DFT results

| formula | space group | method | result |
|---|---|---|---|
| cubic IrNiLiSi | F4̄3m | r2SCAN meta-GGA | volume 11 Å³/atom |
| monoclinic SnHf₃O₈ | P2 | HSE06 hybrid DFT | calculated band gap 5.6 eV |